DFT results

Q: What does r2SCAN+rVV10 give for GeMo31S64 (space group P-6m2)?
A: The cell volume V (96 atoms) is 1741 Å³.

Q: What does r²SCAN give for Sr3SeTe2 (space group Immm)?
A: The cell volume V is 424.7 Å³ and the number of formula units Z is 2.

Task: estimate the r2SCAN+D4 result for MgGaP (space group P4/nmm).
Answer: cell volume V 114.5 Å³ and number of formula units Z 2

Q: What does r²SCAN give for BaRhO3 (space group Pnma)?
A: The cell volume V (Z = 4) is 295.4 Å³.

Q: What does PET-OMAD-S (machine-learned potential) give for ordered Hf0.5Zr0.5N (space group C2/m)?
A: The cell volume V is 277.9 Å³ and the number of atoms in the cell is 24.

Task: estimate the SevenNet-l3i5 (machine-learned potential) result for Al2TaNbO8 (space group I-4).
Answer: cell volume V (24 atoms) 238.4 Å³

Task: estimate the GFN1-xTB (tight binding) result for SnGeSi10 (space group P1).
Answer: cell volume V (12 atoms) 274.2 Å³

Q: What does PBE give for Bi4AsO4Br (space group C2/m)?
A: The cell volume V (20 atoms) is 401.5 Å³.

Task: estimate the PBEsol result for ZnS (space group P63mc).
Answer: cell volume V 614.9 Å³ and number of atoms in the cell 32

Task: estimate the r²SCAN result for YCoSi3 (space group I4mm).
Answer: cell volume V (10 atoms) 154.7 Å³

Q: What does PBEsol give for Cd3Zn3SeTe5 (space group P2/m)?
A: The cell volume V is 291.3 Å³ and the number of atoms in the cell is 12.

Task: estimate the PBEsol result for MgZnCd2S2Se2 (space group Pm).
Answer: cell volume V 194.5 Å³, number of formula units Z 1 and volume per atom 24.31 Å³

Task: estimate the HSE06 result for ScAgTe2 (space group P-421m).
Answer: cell volume V (8 atoms) 214.3 Å³

Task: estimate the r²SCAN result for TiSi3O8 (space group P2/m).
Answer: cell volume V 101.3 Å³ and number of formula units Z 1

Task: estimate the r²SCAN result for CdAl3Sb4 (space group I-42m).
Answer: cell volume V 487.7 Å³ and number of atoms in the cell 16

Task: estimate the PBE result for Ti4Co5Ni (space group P4/mmm).
Answer: cell volume V 127.3 Å³, number of formula units Z 1 and volume per atom 12.73 Å³

Q: What does PW91 give for NbCu (space group P63/mmc)?
A: The cell volume V (4 atoms) is 66.61 Å³.

Q: What does r²SCAN give for wurtzite InSb (space group P63mc)?
A: The cell volume V (Z = 2) is 140.9 Å³.

Task: estimate the HSEsol result for CsCu2Sb (space group I41/amd).
Answer: cell volume V (Z = 4) 527.4 Å³ and volume per atom 32.96 Å³

Q: What does r²SCAN give for NiRh5 (space group P-6m2)?
A: The cell volume V is 80.21 Å³ and the number of formula units Z is 1.

Task: estimate the PET-OMat-S (machine-learned potential) result for Fe6PtNi (space group P4/mmm) (remark: doubtful: it relaxed to a cell whose proportions differ from the given one's by over 8%).
Answer: cell volume V (Z = 1) 98.06 Å³

Task: estimate the CHGNet 0.3.0 (machine-learned potential) result for Mo3WSi8 (space group Immm).
Answer: cell volume V 326.9 Å³ and number of formula units Z 2

Task: estimate the MS0 result for Mo4Al3 (space group I4/mmm).
Answer: cell volume V (14 atoms) 213.9 Å³

Q: What does LDA give for Sc2C (space group R-3m)?
A: The cell volume V (hexagonal axes) is 151.1 Å³ and the number of atoms in the cell is 9.

Task: estimate the PBEsol result for tysonite-type BiF3.
Answer: cell volume V (24 atoms) 306.4 Å³

Q: What does HSE06 give for Hg2Zn3Se2Te3 (space group R3m)?
A: The cell volume V (hexagonal axes, 30 atoms) is 873.1 Å³ and the volume per atom is 29.10 Å³.

Task: estimate the PBEsol result for TaWMo2Si8 (space group Cmm2).
Answer: cell volume V (Z = 2) 326.0 Å³

Q: What does r²SCAN give for Y5C (space group P63/mmc)?
A: The cell volume V is 341.0 Å³, the number of formula units Z is 2 and the volume per atom is 28.42 Å³.

Task: estimate the LDA result for MgCu2Sn (space group P4/mmm).
Answer: cell volume V 61.30 Å³ and number of formula units Z 1

Q: What does HSEsol give for Sr2Ir4InGe3 (space group P-4m2)?
A: The cell volume V is 189.0 Å³, the number of atoms in the cell is 10 and the volume per atom is 18.90 Å³.

Q: What does r²SCAN give for Lu4O5S (space group C2/c)?
A: The cell volume V (40 atoms) is 566.4 Å³.

Q: What does PBEsol give for RbMgIrCl6 (space group P312)?
A: The cell volume V is 250.2 Å³ and the number of formula units Z is 1.